Simulation summary

formula & space group & method & result \\
\hline
N$_{4}$Sc$_{5}$ & C2/m & r²SCAN & volume of the conventional unit cell 230.8 Å³; number of atoms in the cell 18 \\
HNRa & I4mm & r²SCAN & volume of the conventional unit cell 115.3 Å³; number of atoms in the cell 6 \\
CdPbSe$_{2}$ & Pmc2$_{1}$ & r²SCAN & volume of the conventional unit cell 264.5 Å³; number of formula units Z 2 \\
CoPt2Cu & R-3m & EAM (force field) & volume of the conventional unit cell (hexagonal axes, Z = 3) 154.5 Å³ \\
MgO & F-43m & rigid-ion Morse (force field) & volume of the conventional unit cell (Z = 4) 97.00 Å³ \\
Nb4Co4Ga2BiSb & I-4 & HSEsol & volume of the conventional unit cell 383.5 Å³; number of formula units Z 2 \\
Al$_{16}$Hf$_{6}$Ni$_{7}$ & Fm$\bar{3}$m & r²SCAN & volume of the conventional unit cell 1706 Å³; number of formula units Z 4; volume per atom 14.71 Å³ \\
nickel monoaluminide (NiAl) & C2/m & GGA-PBEsol & volume of the conventional unit cell 146.4 Å³; number of atoms in the cell 12 \\
AuFe$_{3}$Pd$_{4}$ & P4/mmm & r²SCAN & volume of the conventional unit cell (Z = 1) 115.0 Å³; volume per atom 14.37 Å³ \\
Pt$_{2}$Se$_{3}$Te$_{3}$V & P3m1 & r²SCAN+D3(BJ) & volume of the conventional unit cell (9 atoms) 206.0 Å³ \\
Cd$_{2}$Mg$_{3}$Te$_{6}$Zn & P$\bar{4}$m2 & PET-MAD-S 1.6 (machine-learned potential) & volume of the conventional unit cell (12 atoms) 399.0 Å³; volume per atom 33.25 Å³ \\
Al$_{3}$As$_{4}$B & P3m1 & GGA-PBE & volume of the conventional unit cell 169.6 Å³; number of atoms in the cell 8 \\
CsGd$_{4}$Rb$_{3}$Te$_{8}$ & R$\bar{3}$m & GGA-PBEsol & volume of the conventional unit cell (hexagonal axes) 1784 Å³; number of formula units Z 3 \\
C$_{4}$HfNbTa$_{2}$ & C2/m & GGA-PBEsol & volume of the conventional unit cell (Z = 2) 179.8 Å³; volume per atom 11.24 Å³ \\
α-Hg2MoO4 & C2/c & r²SCAN+U & volume of the conventional unit cell 460.3 Å³; number of atoms in the cell 28; volume per atom 16.44 Å³ \\
Cr$_{4}$GaPtS$_{8}$ & F$\bar{4}$3m & HSE & volume of the conventional unit cell 998.9 Å³; number of atoms in the cell 56 \\